Computed values

When intermetallic Rh2PtCu3 (Amm2) is calculated with PET-MAD-S 1.6 (machine-learned potential) (remark: without LO-TO splitting), the highest zone-center phonon is 237 cm-1.